Calculated properties

a calculation of Ce³⁺'s light (r2SCAN+U ΔSCF and a learned potential's force constants) run on Gd7ScSi6O24 [R3, rhombohedral] finished: Ce³⁺ emission bandwidth at 300 K (each of the two bands) = 448 meV